{"compound": "1T-TaSe₂", "method": "r²SCAN+rVV10", "entropy of lattice vibrations at 50 K [J/(mol K)]": 12.0, "entropy of lattice vibrations at 100 K [J/(mol K)]": 37.2, "entropy of lattice vibrations at 200 K [J/(mol K)]": 78.3, "entropy of lattice vibrations at 298 K [J/(mol K)]": 105.9, "entropy of lattice vibrations at 600 K [J/(mol K)]": 156.9, "entropy of lattice vibrations at 1000 K [J/(mol K)]": 194.7}
{"compound": "ZrS2", "space_group": "P21/m", "method": "r2SCAN", "entropy of lattice vibrations at 50 K [J/(mol K)]": 5.4, "entropy of lattice vibrations at 100 K [J/(mol K)]": 21.0, "entropy of lattice vibrations at 200 K [J/(mol K)]": 54.3, "entropy of lattice vibrations at 298 K [J/(mol K)]": 79.8, "entropy of lattice vibrations at 600 K [J/(mol K)]": 129.0, "entropy of lattice vibrations at 1000 K [J/(mol K)]": 166.8, "measured": "ZrS2 (P-3m1): standard entropy 18.7 cal/(mol K) (298 K)"}